Computed values

Crystal  Space group  Method  Lowest HSE06 optical phonon frequency at Γ (negative if imaginary) [1/cm]  Highest Γ-point phonon frequency without LO-TO splitting (HSE06) [1/cm]  ω_min of primitive-cell-doubling phonons (HSE06, negative if imaginary) [1/cm]  Largest imaginary phonon frequency (HSE06, given as negative, 0 if none) [1/cm]  HSE06 mean phonon frequency ⟨ω⟩ [1/cm]  ω_upper/ω_lower of the lowest phonon gap (HSE06, 1 if none)
AlC₂P  No. 122  harmonic phonons in HSE06 (as a correction to r2SCAN's)  356  908  237  0  589  1.06